## La₄PdAg₃ [P4/mmm], substitutional Zn on the Pd site (Zn_Pd), 1 in every 4 substituted
hybrid DFT (HSE06) results
substitution energy: 1.0 eV

## chalcopyrite ZnGeAs₂, substitutional Re on the Zn site (Re_Zn), 1 in every 8 substituted
AM05 results
remark: doubtful: it includes the strain energy of another functional's geometry
substitution energy: 2.7 eV

## brownmillerite Ca₂Al₂O₅, substitutional Zn on the Al site (Zn_Al) (6-fold site), 1 in every 8 substituted
MACE-MPA-0 (machine-learned potential) results
substitution energy: 4.8 eV

## Fe₂Al₃Si [Fd3̄m], substitutional In on the Fe site (In_Fe), 1 in every 8 substituted
DFT (PBEsol) results
substitution energy: 3.5 eV

## La₂Mn₃RhP₄ [P4̄m2], substitutional Cu on the Mn site (Cu_Mn) (site 3 of 3), 1 in every 9 substituted
WC results
remark: doubtful: it includes the strain energy of another functional's geometry
substitution energy: 2.8 eV

## LiBaBi [P6₃/mmc], substitutional S on the Bi site (S_Bi), 1 in every 8 substituted
DFT (PBEsol) results
substitution energy: -0.8 eV

## V₇Ni₆ [R3̄m], substitutional Nb on the vanadium site (Nb_V) (6-fold site), 1 in every 28 substituted
hybrid DFT (HSE06) results
substitution energy: 0.6 eV

## Sr₂MnPt₇P₃ [F222], substitutional B on the P site (B_P) (4-fold site), 1 in every 6 substituted
r2SCAN+rVV10 results
remark: doubtful: it includes the strain energy of another functional's geometry
substitution energy: 2.2 eV

## MgTiAuAg [F4̄3m], substitutional Ni on the Ag site (Ni_Ag), 1 in every 8 substituted
DFT (PBEsol) results
substitution energy: -0.2 eV

## ScTiCu4Al2 [P4/mmm], Hg substituting for Al (14-fold site), 1 in 8
DFT (PBEsol) results
substitution energy: 0.6 eV

## Ba₂PtCuSb₂ [P6̄m2], substitutional Sn on the Sb site (Sn_Sb) (next to 3 Pt), 1 in every 8 substituted
BLYP results
remark: doubtful: it includes the strain energy of another functional's geometry
substitution energy: 0.7 eV

## rock-salt NbC [Fm-3m], Al substituting for Nb, 1 in 27
DFT (r2SCAN) results
remark: doubtful
substitution energy: 1.6 eV

## ZrIrGa₅ [P4/mmm], substitutional Li on the Ga site (Li_Ga) (12-fold site), 1 in every 20 substituted
SevenNet-l3i5 (machine-learned potential) results
remark: doubtful: it relaxed to a cell whose proportions differ from the given one's by over 8%
substitution energy: -0.5 eV

## NbW₃CN₃ [P6̄m2], substitutional Sb on the W site (Sb_W), 1 in every 9 substituted
DFT (r2SCAN) results
remark: doubtful
substitution energy: 4.7 eV

## NbVCo2Ge2 [Pm], Ir substituting for Co (site 1 of 8), 1 in 16
DFT (r2SCAN) results
substitution energy: -0.1 eV

## Cu₂CdSnTe₄ [I4̄2m], substitutional Hg on the Cd site (Hg_Cd), 1 in every 4 substituted
optB88-vdW results
remark: doubtful: it includes the strain energy of another functional's geometry
substitution energy: 0.6 eV